Simulation summary

compound  space group  system  measured  functional  remark  result
monoclinic GeNb₂Se₆  C2/m  -  -  HSE06  -  calculated band gap E_g 0.00 eV
amorphous Ta2O5  -  C on Ta's site, mean over sites  -  HSE06  this method missed its lab check; a learned potential made the glass; only 1 of 6 sites gave a value  vertical charge transition level above the VBM, charge -2 to -1 1.38 eV; vertical transition level (-2 → -1), depth below the conduction band minimum 3.46 eV
anatase TiO₂  I4₁/amd  complex formed by a nitrogen dopant on an oxygen site and a fluorine dopant on an oxygen site  -  r2SCAN  F_O–N_O(+8) may not be converged; F_O–N_O(+6) has rearranged away from the named sites; F_O–N_O(+6) may not be converged  E(+8/+6) - E_VBM 0.05 eV
trigonal Fe₂YBa₃O₉  P3m1  -  -  r2SCAN+U  -  barium phonon band centre 95 cm⁻¹; yttrium phonon band centre 209 cm⁻¹; iron phonon band centre 320 cm⁻¹; oxygen phonon band centre 370 cm⁻¹
BaMg2Zr2O7  I4/mmm  -  -  r2SCAN + spin-orbit coupling  -  magnitude of the valence-band spin splitting 0.00 meV; valence-band spin-splitting strength α_v 0.00 eV Å; magnitude of the conduction-band spin splitting 0.00 meV; spin-splitting coefficient α for conduction electrons 0.00 eV Å
Tutton salt Cs₂Zn(SO₄)₂·6H₂O  -  -  -  r2SCAN  -  bulk modulus B_0 27 GPa
tetragonal Au₅Cu₄Fe  P4/mmm  -  -  r2SCAN + spin-orbit coupling  -  MAE per unit volume -1.43 MJ/m³; magnetic anisotropy ΔE -1.3 meV per magnetic atom
rhombohedral GaSi₄C₄N  R3m  -  -  r2SCAN  -  average volume per atom 10.5 Å3/atom
orthorhombic BiLa₄As₃  Pmmm  -  -  r2SCAN+rVV10  -  elastic tensor component C11 117 GPa; elastic tensor component C12 21.0 GPa; elastic tensor component C13 60.0 GPa; elastic tensor component C22 154 GPa; elastic tensor component C23 20.9 GPa; elastic tensor component C33 118 GPa
tetragonal In₃ZrSc₂  P4/mmm  -  -  r2SCAN  -  Zr quadrupolar coupling constant C_Q (absolute value) 21.5 MHz; position of the highest-frequency peak in the zirconium NQR spectrum 6.46 MHz
orthorhombic Cu₄Ca₃Ge₄  Immm  -  -  r2SCAN  -  Ca 3d partial density of states at the Fermi level per eV per Ca atom 0.36; Cu 3d partial density of states at the Fermi level per eV per Cu atom 0.18; Ge 4s partial density of states at the Fermi level per eV per Ge atom 0.022; Ge 4p partial density of states at the Fermi level per eV per Ge atom 0.65
trigonal Ga₆CuNi₃  P3m1  -  -  r2SCAN  -  crystallographic density D_x 7.90 g/cm^3; E_compound − E_competing phases -4 meV atom⁻¹; cohesive energy (E_coh) 3.83 eV atom⁻¹; N(E_F) 0.23 per eV per atom
orthorhombic Ta₂Bi₂SrO₉  Aea2  -  -  r2SCAN  -  largest electronic linear electro-optic coefficient r^el 1.03 pm/V
ZnTe/MgTe on Zn0.5Mg0.5Te(110)  -  -  -  HSE06 + spin-orbit coupling  -  conduction-band offset (MgTe minus ZnTe) 0.619 eV; valence-band offset (ZnTe minus MgTe) 0.709 eV; calculated band gap of ZnTe 1.63 eV; calculated band gap of MgTe 2.96 eV
2H-SnS2  P-3m1  +0.8% uniaxial strain along [11-20]  unstrained SnS2 (P-3m1): a = 3.652, c = 5.902 Å (single crystal, vapor transport, 5% excess sulfur, X-ray diffraction); unstrained SnS2 (berndtite (beta), P-3m1): density 4.46 g/cm³  r2SCAN+D3(BJ)  -  cell parameter a 3.660 Å; lattice parameter c 5.931 Å; crystallographic density D_x 4.390 g/cm^3; mean nearest-neighbour distance 2.564 Å; distance from tin to the closest atom in its first coordination shell 2.564 Å; distance from tin to the furthest atom in its first coordination sphere 2.576 Å
monoclinic Tl₃NaCs₂I₆  C2/m  -  -  r2SCAN+rVV10  -  average volume per atom 45.0 Å3/atom
rhombohedral SiPF  R3m  -  -  r2SCAN+rVV10 shifted to the HSE06 gap  -  refractive index n (λ → ∞) 2.24; ε_∞ 5.03; n at 589 nm 2.35; long-wavelength birefringence 0.572; birefringence at 589 nm 0.677; Abbe number 16
monoclinic CH₄NaO₇P₂Sm  P2₁/c  -  -  r2SCAN+rVV10  4f levels left out  ∂E_g/∂p 85.0 meV/GPa; calculated band-gap deformation potential dE_g/d ln V -5.20 eV; calculated volume deformation potential of the minimum direct band gap -5.13 eV; bulk modulus −V(∂P/∂V) 61.2 GPa
rhombohedral GaZn₃ScS₆  R3m  -  -  HSE06  -  enthalpy of formation -1.13 eV atom⁻¹
monoclinic Au₄CuNi  C2/m  -  -  r2SCAN  -  mean Ni Bader volume 11.7 Å³; mean Cu Bader volume 11.6 Å³; mean Au Bader volume 17.6 Å³
tetragonal BaO  P4₂/mnm  -  -  PBEsol  -  average volume per atom 26.4 Å3/atom
rhombohedral Al₂InSc₂N₅  R-3m  at 4 GPa  -  PBEsol  without LO-TO splitting  ω_max(Γ) 724 cm⁻¹
monoclinic PdCu₂O₄  C2/m  -  -  r2SCAN+U  -  ⟨q_Bader⟩(Cu) 1.21 e; ⟨q_Bader⟩(Pd) 1.48 e; ⟨q_Bader⟩(O) -0.98 e
rhombohedral MnBe₂BaCl₈  R-3  -  -  r2SCAN+U  -  effective hole mass parallel to the ab plane 3.0 mₑ; hole effective mass along the c axis 7.9 mₑ